Formula	Space group	Functional	Result
Nb2Co2GaBi	No. 122	PET-OMat-S (machine-learned potential)	unit-cell volume (24 atoms) 417.1 Å³
LaTaAs	No. 129	DFT-PBEsol	unit-cell volume (6 atoms) 132.8 Å³; volume per atom 22.14 Å³